Computed values

Within MS-B86bl, CoPdSi (space group P4/nmm) is found to have a formation energy per atom of -0.42 eV per atom.